Simulation summary

Formula & Case & Functional & VBM-referenced binding energy (BE) [eV] \\
\hline
chalcopyrite AgAlS₂ & inner-shell 3d5/2 electrons of Ag atoms & HSE & 364.63 \\